According to PBEsol, Sn5Ge4Si in Cm has a volume of the conventional unit cell (20 atoms) of 563.0 Å³.

At the PBEsol level, Al4NPSb2 in R3m shows a volume of the conventional unit cell (hexagonal axes) of 519.9 Å³ and a number of formula units Z of 3.

According to r2SCAN+U, CuMgPdO4 in Imma has a cell volume V of 308.8 Å³ and a number of formula units Z of 4.

At the MS2 level, CuGa2SbSe2 in I-4m2 shows a cell volume V of 288.5 Å³ and a number of atoms in the cell of 12.

According to PBEsol, Nb3C2 in P63/mmc has a unit cell volume (Z = 2) of 131.0 Å³.

According to r2SCAN, Ag3CuAl4 in P4/mmm has a unit-cell volume of 125.2 Å³ and a number of atoms in the cell of 8.

According to PBEsol, K2TaNbO6 in Pm has a unit cell volume of 127.5 Å³ and a number of formula units Z of 1.

At the r2SCAN+D3(BJ) level, AlVO4 in C2/m shows a cell volume (24 atoms) of 252.7 Å³ and a volume per atom of 10.53 Å³.